Zr4Pt4PbGeSn2 (Cm) by B1WC (remark: doubtful: it includes the strain energy of another functional's geometry) → energy of mixing from Zr2Pt2GeSn and Zr2Pt2PbSn in the R3m structure 3.231 meV/atom